Compound  Symmetry  Case  Method  Remark  Result  expt.
triclinic C$_{19}$H$_{15}$FO$_{2}$  P$\bar{1}$, #2  -  r2SCAN+rVV10  -  electrons per atom (filled shells, C 2p) 2.8; band centre from the valence band top (filled shells, C 2p) -4.80 eV; electrons per atom (filled shells, H 1s) 0.7; band centre from the valence band top (filled shells, H 1s) -5.69 eV; electrons per atom (filled shells, O 2p) 4.6; band centre from the valence band top (filled shells, O 2p) -4.63 eV  -
VN3S2Cl2  P-1  -  r2SCAN+rVV10  -  nearest neighbours (N–S) 1.58 Å; nearest neighbours (V–N) 1.72 Å; nearest neighbours (V–Cl) 2.25 Å  -
PdPtZn2  P4/mmm  -  DFT-r2SCAN  -  elastic constant (C11) 288 GPa; elastic constant (C12) 106 GPa; elastic constant (C13) 153 GPa; elastic constant (C33) 212 GPa; elastic constant (C44) 88.4 GPa; elastic constant (C66) 62.4 GPa  -
Fe3O4  Imma  -  DFT-r2SCAN  -  magnetisation 0.64 T; spin polarisation at Fermi level -100 %  Fe3O4 (magnetite, Fd-3m): saturation magnetisation = 0.603 T (298 K)
tetragonal Mg$_{2}$Au$_{2}$Sb  P4/mbm, #127  -  DFT-r2SCAN  -  field gradient Vzz (Mg) 1.65 ×10²¹ V/m²; field gradient's asymmetry (Mg) 0.49; quadrupole coupling size (Mg) 7.94 MHz; highest NQR line (Mg) 2.29 MHz  -
HfMnSi  P4/nmm  -  DFT-r2SCAN  -  nearest neighbours (Mn–Si) 2.46 Å; nearest neighbours (Hf–Si) 2.72 Å  -
tetragonal Cs$_{2}$WOF$_{5}$  I4mm, #107  -  r2SCAN+U  -  formation energy -2.92 eV per atom  -
cubic Cu$_{3}$VSe$_{4}$ (copper vanadium selenide)  P$\bar{4}$3m, #215  -  r2SCAN shifted to the HSE06 gap  -  direct absorption at 589 nm 0.098 per μm; efficiency of an ideal solar cell 0.5 μm thick by direct absorption 13.6 %  -
orthorhombic Rb$_{3}$Sn$_{2}$Br$_{4}$Cl$_{3}$  Imm2, #44  -  r2SCAN+rVV10  -  hole mass (along a) 0.18 m_e; hole mass (along c) 0.31 m_e  -
orthorhombic K$_{4}$Zn$_{2}$SnGe  Amm2, #38  -  DFT-r2SCAN  -  electron mass (along a) 0.46 m_e; electron mass (along b) 0.77 m_e; electron mass (along c) 1.9 m_e  -
tetragonal NbPd$_{5}$As  P4/mmm, #123  -  DFT-r2SCAN  -  mean Bader basin volume (Nb) 13.1 Å³; mean Bader basin volume (Pd) 16.7 Å³; mean Bader basin volume (As) 15.6 Å³  -
monoclinic Y$_{2}$Pd$_{2}$Al  C2/c, #15  -  DFT-r2SCAN  -  shear modulus 32.0 GPa; Young's modulus 86.7 GPa; Poisson ratio 0.35; density 6.65 g/cm³; hydrostatic bulk modulus 97.5 GPa; universal anisotropy index 0.43  -
TiMoVO6  P42nm  -  MACE-MPA-0 (machine-learned potential)  doubtful: it relaxed to a cell whose proportions differ from the given one's by over 8%  shear modulus (Hill average) 81.64 GPa; Young's modulus (Hill average) 217.5 GPa; elastic constant C11 272.1 GPa; elastic constant C12 183.8 GPa; elastic constant C13 172.3 GPa; elastic constant C33 353.0 GPa  -
orthorhombic Ba$_{2}$TbInSe$_{5}$  Cmc2$_{1}$, #36  -  r2SCAN+rVV10 shifted to the HSE06 gap  -  refractive index at long wavelengths 2.48; electronic permittivity 6.14; refractive index at 589 nm 2.73; birefringence at long wavelengths 0.067; birefringence at 589 nm 0.098; onset of direct absorption at 1 per μm 2.16 eV  -
M-type gadolinium tantalate  -  -  DFT-r2SCAN  -  mean linear thermal expansion at 300 K 8.3 ppm/K; mean linear thermal expansion from 300 to 1000 K 9.4 ppm/K; fully quasi harmonic thermal expansion at 300 K 9.0 ppm/K; mean Gruneisen parameter at 300 K 1.52; thermal pressure at 300 K 3.8 MPa/K; zero point swelling 0.59 % of volume  -
monoclinic NaHClBr  Cm, #8  -  DFT (LDA)  -  hole mass (harmonic mean over directions) 1.786 m_e  -
Tl2Cu3Br8  C2/m  -  r2SCAN+U+rVV10  -  electrons per atom (filled shells, Tl 6s) 1.5; band centre from the Fermi level (filled shells, Tl 6s) -5.18 eV; electrons per atom (filled shells, Tl 6p) 1.2; electrons per atom (filled shells, Cu 3d) 9.8; band centre from the Fermi level (filled shells, Cu 3d) -2.23 eV; electrons per atom (filled shells, Br 4p) 5.3  -
Cd2Zn5S7  R3m  I substituting for S (site 5 of 7), 1 in 21  TASK  -  theoretical widest gap near the Fermi level 2.769 eV; theoretical gap between filled and empty levels 0.000 eV  -
Ba2Ni2Rh  R-3m  -  r2SCAN+rVV10  -  permittivity at 633 nm (ε1) -0.33; permittivity at 633 nm (ε2) 12  -
Rb2LiTcO4  I-4  -  DFT-r2SCAN  doubtful  static dielectric constant 8.8  -
InGaSeTe  R3m  -  PET-OMAD-S+D3(BJ) (machine-learned potential)  -  volume 27.6 Å³ per atom  -
orthorhombic ZrNbTiGe$_{2}$  Cmmm, #65  -  DFT-r2SCAN  -  formation energy -0.73 eV per atom  -
wurtzite aluminum nitride  -  Zr atom occupying an Al lattice site adjacent to an Al-site vacancy  DFT-HSE06  shallow levels aren't counted  highest stable charge 2 e; lowest stable charge -2 e  -
SrNi2Ga2  I4/mmm  -  DFT-r2SCAN  -  unscreened plasma energy of free electrons 5.29 eV; least unscreened plasma energy over polarisations 4.74 eV; lowest plasmon 13.16 eV; plasmonic quality −ε1/ε2 at 633 nm 0.51; sunlight absorbed by an opaque piece 39 %; daylight through a 10 nm film 39 %  -
rhombohedral Cs$_{3}$Rb$_{4}$KCl$_{8}$  R$\bar{3}$m, #166  -  r2SCAN+rVV10  -  energy above hull 29 meV/atom; cohesive energy 3.34 eV/atom; density 2.99 g/cm³  -
orthorhombic Hf$_{4}$V$_{4}$Si$_{3}$Ge  Amm2, #38  -  DFT-r2SCAN  -  theoretical band gap 0.00 eV  -
hexagonal Nd$_{4}$MnOSe$_{6}$  P6$_{3}$mc, #186  -  DFT-HSE06  4f levels left out  theoretical band gap 2.76 eV  -
monoclinic GdV$_{3}$O$_{9}$  C2/c, #15  -  r2SCAN+rVV10  the magnetic order is undecided  magnetic moment 0.54 μB per atom  -
hexagonal Ge2Bi2Te5  P-3m1  -  DFT (LDA)  -  theoretical smallest direct gap 0.409 eV  -
monoclinic Pd$_{2}$Cu$_{2}$Ag$_{3}$  Cm, #8  (010) in-plane biaxial strain of +2%  DFT (LDA)  -  density of states within about 0.2 eV of the Fermi level 0.307 states/eV per atom  -
PuB12  Fm-3m  -  DFT-r2SCAN  -  formation energy -0.28 eV per atom  -
triclinic Sr$_{2}$CoO$_{4}$  P1, #1  -  r2SCAN+U  -  nearest neighbours (Co–O) 1.78 Å; nearest neighbours (Sr–O) 2.46 Å  -